First-principles data

Task: estimate the r2SCAN+U result for the α-MnMoO4(001) surface (C2/m) (O termination above Mo and, on the other side, 2 O termination above Mn).
Answer: mean surface energy 0.40 J/m² and mean tensile surface stress averaged over directions 1.0 N/m

Task: estimate the r²SCAN result for the B2Ir3Tm(10-10) surface (P6/mmm) (TmIr termination above B and, on the other side, B termination above 2 Ir).
Answer: mean surface energy 2.30 J/m² and mean tensile surface stress averaged over directions 1.2 N/m

Task: estimate the r²SCAN result for the FeNb3S6(10-11) surface (P6_322) (S termination above Nb, S, S, Nb, S and Fe and, on the other side, S termination above Nb, S, S, Nb, S, S, Nb, S and Fe).
Answer: mean surface energy 1.36 J/m² and mean tensile surface stress averaged over directions 0.3 N/m

Task: estimate the r²SCAN result for the BaCuIr2(0001) surface (R3m) (half a plane of Ba termination above Cu and, on the other side, half a plane of Ba termination above Ir).
Answer: mean surface energy 0.91 J/m² and mean tensile surface stress averaged over directions 0.8 N/m

Q: What does r²SCAN give for the (110) surface of Cu3Zn (Pm-3m) (ending in CuZn over 2 Cu and, on the other side, ending in 2 Cu over CuZn)?
A: The mean surface energy is 1.68 J/m² and the mean tensile surface stress averaged over directions is 1.1 N/m.

Task: estimate the r²SCAN result for the CoFe3Si4(11-20) surface (R3) (Si termination above FeSi and, on the other side, Si termination above CoSi).
Answer: mean surface energy 2.18 J/m² and mean tensile surface stress averaged over directions 1.8 N/m

Q: What does r2SCAN+rVV10 give for the Bi3S4(40-1) surface (C2/m) (Bi termination above S and, on the other side, S termination above Bi)?
A: The mean surface energy is 0.15 J/m² and the mean tensile surface stress averaged over directions is 0.6 N/m.

Q: What does r²SCAN give for the Al2MnNi3(0001) surface (P-3m1) (Al termination above Ni and, on the other side, Ni termination above Al)?
A: The mean surface energy is 2.18 J/m² and the mean tensile surface stress averaged over directions is 1.1 N/m.

Q: What does r²SCAN give for the (001) surface of CuAlGeSe4 (I-4) (ending in half a plane of Al over 2 Se)?
A: The mean surface energy is 0.66 J/m², the filled surface states above valence top is 0.63 eV and the mean tensile surface stress averaged over directions is -0.3 N/m.

Q: What does r²SCAN give for the H6K2N3Na(100) surface (P4_2/m) (half a plane of K termination above 2 H)?
A: The mean surface energy is 0.28 J/m² and the mean tensile surface stress averaged over directions is 0.0 N/m.

Task: estimate the r²SCAN result for the (110) surface of Er2Pd2In (P4/mbm) (ending in Er over 2 In and, on the other side, ending in Pd over Er2Pd2).
Answer: mean surface energy 1.37 J/m² and mean tensile surface stress averaged over directions 1.1 N/m

Task: estimate the r²SCAN result for the (111) surface of LiNiH3 (Pm-3m) (ending in LiH3 over Ni and, on the other side, ending in Ni over LiH3).
Answer: mean surface energy 1.30 J/m² and mean tensile surface stress averaged over directions 0.8 N/m

Task: estimate the r²SCAN result for the (0001) surface of MnPd5 (P-62m) (ending in 3 Pd over MnPd2 and, on the other side, ending in MnPd2 over 3 Pd).
Answer: mean surface energy 1.48 J/m² and mean tensile surface stress averaged over directions 2.2 N/m

Task: estimate the r2SCAN+rVV10 result for the Ag2HgS2SnTe2(111) surface (Fmm2) (half a plane of Te termination above Hg and, on the other side, half a plane of Te termination above Ag).
Answer: mean surface energy 0.46 J/m² and mean tensile surface stress averaged over directions 0.1 N/m

Q: What does r2SCAN+U give for the Ni2O7Y2(331) surface (Fd-3m) (O termination above O and Y3NiO4 and, on the other side, 2 O termination above O)?
A: The mean surface energy is 1.49 J/m² and the mean tensile surface stress averaged over directions is 1.4 N/m.

Q: What does r²SCAN give for the B4Co4N3Y3(101) surface (I4/mmm) (Co termination above B, N and Y and, on the other side, Y termination above Co, B, N and Y)?
A: The mean surface energy is 2.68 J/m² and the mean tensile surface stress averaged over directions is 1.9 N/m.